When tetragonal AsBeLi [P4/nmm] is calculated with DFT-r2SCAN, the number of electrons in occupied 4s states per As atom is 1.4, the barycentre of the filled part of the As 4s band referenced to the valence band edge Ev is -10.84 eV, the number of electrons in occupied 4p states per As atom is 4.0 and the barycentre of the filled part of the As 4p band referenced to the valence band edge Ev is -3.13 eV.
When triclinic F5O7V6 [P1] is calculated with r²SCAN+U, the number of electrons in occupied 3d states per V atom is 3.0, the barycentre of the filled part of the V 3d band referenced to the valence band edge Ev is -2.70 eV, the number of electrons in occupied 2p states per O atom is 4.9, the barycentre of the filled part of the O 2p band referenced to the valence band edge Ev is -4.26 eV, the number of electrons in occupied 2p states per F atom is 5.6 and the barycentre of the filled part of the F 2p band referenced to the valence band edge Ev is -6.74 eV.
When tetragonal Ga4TbTi2 [I4/mmm] is calculated with DFT-r2SCAN, the number of electrons in occupied 5d states per Tb atom is 2.3, the EF-referenced center of mass of the occupied Tb 5d partial DOS is -2.30 eV, the number of electrons in occupied 3d states per Ti atom is 2.9, the EF-referenced center of mass of the occupied Ti 3d partial DOS is -1.49 eV, the number of electrons in occupied 4s states per Ga atom is 1.1 and the EF-referenced center of mass of the occupied Ga 4s partial DOS is -6.76 eV.
When monoclinic CO5Y2 [C2/c] is calculated with DFT-r2SCAN, the number of electrons in occupied 4d states per Y atom is 1.2, the barycentre of the filled part of the Y 4d band referenced to the valence band edge Ev is -2.23 eV, the number of electrons in occupied 2p states per C atom is 1.4, the barycentre of the filled part of the C 2p band referenced to the valence band edge Ev is -6.36 eV, the number of electrons in occupied 2p states per O atom is 4.8 and the barycentre of the filled part of the O 2p band referenced to the valence band edge Ev is -2.35 eV.